Simulation summary

Li4BeN2 in R-3m; PBE; magnetic moment: 0.00 μB/formula unit
Mn1 Nb1 Ti4 in C2/m; r²SCAN; magnetic moment: 0.00 μB/formula unit
Cd1 I4 Li2 in Pnma; r²SCAN+rVV10; magnetic moment per formula unit: 0.00 μB
Al1 Eu2 Ir4 Si4 in Cmcm; PBE+U; magnetic moment: 0.00 μB/formula unit
Th3PoO8 in Pm-3m; r²SCAN; total spin moment: 0.00 μB per formula unit
Ca1 Cs1 F6 Ti1 in C2/m; r²SCAN+U; net magnetic moment: 1.00 μB per formula unit
As2 Ba1 Be2 in I4/mmm; r²SCAN; magnetic moment: 0.00 μB per formula unit
Co1 Ir3 Mn4 Rh4 Si4 in P-43m; SCAN+rVV10 (remark: another spin order may be lower); magnetic moment per formula unit: 20.0 μB
Ca1 I2 in I41/amd; r²SCAN+rVV10; total magnetic moment: 0.00 μB per formula unit
CoH in Fm-3m; r²SCAN; magnetic moment: 0.00 μB/formula unit
Ca1 Li1 Pd2 Y1 in Pnma; PBEsol; total spin moment: 0.00 μB/formula unit
Br1 Cd2 P1 S1 Se1 Zn2 in P21; r²SCAN; net moment: 0.00 μB/formula unit
Fe4 P2 Sc1 in P42/mnm; LDA; magnetic moment per formula unit: 1.68 μB
O1 Se1 Sr1 Zn1 in P63mc; r²SCAN+rVV10; net magnetic moment: 0.00 μB per formula unit
Cu1 O8 P2 Sr2 in C2/m; HSE06 (remark: not the ground state); magnetic moment per formula unit: 1.00 μB
PbZr3Se4 in P-6m2; PBEsol; total magnetic moment: 0.00 μB/formula unit
Cl6 Hf2 Mn1 in P-3m1; r²SCAN+U; magnetic moment: 0.00 μB per formula unit
As4 Ge1 Si1 Zn2 in I-42m; r²SCAN+rVV10; magnetic moment: 0.00 μB per formula unit
Bi14 O24 S1 in Cm; HSE06; total magnetic moment per formula unit: 0.00 μB
La2 Mo1 O6 in I41/acd; r²SCANh; total spin moment: 0.00 μB/formula unit
Br8 In2 Mn3 in C2/m; r²SCAN+U+rVV10; magnetic moment: 0.00 μB per formula unit
Ti4Al3 in P6/mmm; r²SCAN+rVV10; total magnetic moment: 0.00 μB per formula unit
Eu1 Ge2 Mg2 in Fmmm; r²SCAN (remark: another spin order may be lower); magnetic moment: 7.15 μB per formula unit
Cs2 F5 Hg1 Rb1 in I4/mcm; r²SCAN; net magnetic moment: 0.00 μB/formula unit